Calculated properties

Q: What does HSE06 hybrid DFT give for La3YO8 (Cm)?
A: The unit cell volume is 353.4 Å³, the number of formula units Z is 2 and the volume per atom is 14.72 Å³.

Task: estimate the r2SCAN meta-GGA result for MgNi8 (I4/mmm, #139).
Answer: unit cell volume (18 atoms) 198.9 Å³ and volume per atom 11.05 Å³